crystal & space group & functional & result \\
\hline
tetragonal Co2CrS4 & P-42m & rVV10 & volume of the unit cell (7 atoms) 133.0 Å³; volume per atom 18.99 Å³ \\
VSbO3 & Pnma & r²SCAN+rVV10 & cell volume 232.0 Å³; number of atoms in the cell 20 \\
monoclinic TaNb2WMo4 & P2/m & SG4 & volume of the unit cell 129.0 Å³; number of formula units Z 1 \\
tetragonal RbMnSb & P4/nmm & rev-vdW-DF2 & conventional cell volume 180.8 Å³; number of atoms in the cell 6 \\